Computed values

Q: What does r²SCAN give for the Ni-Cu-Zn compound Ni6Cu3Zn [Cm, No. 8]?
A: The electrons per atom (filled shells, Ni 3d) is 8.9, the band centre from the Fermi level (filled shells, Ni 3d) is -1.92 eV, the electrons per atom (filled shells, Cu 3d) is 9.8, the band centre from the Fermi level (filled shells, Cu 3d) is -3.00 eV, the electrons per atom (filled shells, Zn 3d) is 10 and the band centre from the Fermi level (filled shells, Zn 3d) is -7.57 eV.

Task: estimate the r²SCAN result for the lanthanum osmium carbide La7Os4C9 [C2/m, No. 12].
Answer: electrons per atom (filled shells, C 2p) 3.1 and band centre from the Fermi level (filled shells, C 2p) -4.29 eV

Q: What does r²SCAN give for the titanium niobium silicide TiNb2Si2 [P4/mbm, No. 127]?
A: The electrons per atom (filled shells, Ti 3d) is 2.8, the band centre from the Fermi level (filled shells, Ti 3d) is -1.88 eV, the electrons per atom (filled shells, Nb 4d) is 4.5, the band centre from the Fermi level (filled shells, Nb 4d) is -2.66 eV, the electrons per atom (filled shells, Si 3p) is 2.8 and the band centre from the Fermi level (filled shells, Si 3p) is -3.98 eV.

Task: estimate the r²SCAN+rVV10 result for CuHTe [P-1, No. 2].
Answer: electrons per atom (filled shells, Cu 3d) 9.8, band centre from the Fermi level (filled shells, Cu 3d) -2.95 eV, electrons per atom (filled shells, H 1s) 1.0, band centre from the Fermi level (filled shells, H 1s) -6.45 eV, electrons per atom (filled shells, Te 5s) 1.9 and band centre from the Fermi level (filled shells, Te 5s) -11.53 eV

Task: estimate the r²SCAN result for the titanium gallium carbide Ti3GaC [Cmcm, No. 63].
Answer: electrons per atom (filled shells, C 2p) 3.4 and band centre from the Fermi level (filled shells, C 2p) -3.49 eV

Task: estimate the r²SCAN result for the La-Rh-Zn compound La3Rh2Zn [P4/mmm, No. 123].
Answer: electrons per atom (filled shells, La 5d) 2.3, band centre from the Fermi level (filled shells, La 5d) -2.16 eV, electrons per atom (filled shells, La 4f) 0.2, band centre from the Fermi level (filled shells, La 4f) -1.66 eV, electrons per atom (filled shells, Rh 4d) 8.4 and band centre from the Fermi level (filled shells, Rh 4d) -2.21 eV

Task: estimate the r²SCAN+rVV10 result for C16H14N2O [P21/m, No. 11].
Answer: electrons per atom (filled shells, N 2p) 3.3 and band centre from the valence band top (filled shells, N 2p) -4.92 eV

Task: estimate the r²SCAN result for Tb2Os3Si5 [P4/mnc].
Answer: electrons per atom (filled shells, Tb 5d) 2.4, band centre from the Fermi level (filled shells, Tb 5d) -3.12 eV, electrons per atom (filled shells, Os 5d) 7.2, band centre from the Fermi level (filled shells, Os 5d) -3.22 eV, electrons per atom (filled shells, Si 3p) 2.7 and band centre from the Fermi level (filled shells, Si 3p) -4.30 eV

Q: What does r²SCAN+U give for the strontium manganese fluoride SrMnF6 [R-3, No. 148]?
A: The electrons per atom (filled shells, Mn 3d) is 4.6, the band centre from the valence band top (filled shells, Mn 3d) is -3.22 eV, the electrons per atom (filled shells, F 2p) is 5.6 and the band centre from the valence band top (filled shells, F 2p) is -1.70 eV.

Task: estimate the r²SCAN+U result for the barium iron tungsten oxide Ba3Fe2WO9 [P-3m1, No. 164].
Answer: electrons per atom (filled shells, Ba 5p) 5.9, band centre from the valence band top (filled shells, Ba 5p) -10.23 eV, electrons per atom (filled shells, Fe 3d) 5.7, band centre from the valence band top (filled shells, Fe 3d) -5.14 eV, electrons per atom (filled shells, W 5d) 3.1 and band centre from the valence band top (filled shells, W 5d) -4.10 eV

Task: estimate the r²SCAN result for Ba9La3Mg5Nb7O36 [Pmm2, No. 25].
Answer: electrons per atom (filled shells, Nb 4d) 2.6, band centre from the valence band top (filled shells, Nb 4d) -3.43 eV, electrons per atom (filled shells, O 2p) 5.1 and band centre from the valence band top (filled shells, O 2p) -1.91 eV

Q: What does r²SCAN give for YPdPt2Ga2 [P-3m1]?
A: The electrons per atom (filled shells, Ga 4s) is 1.2, the band centre from the Fermi level (filled shells, Ga 4s) is -7.14 eV, the electrons per atom (filled shells, Ga 4p) is 2.2 and the band centre from the Fermi level (filled shells, Ga 4p) is -3.76 eV.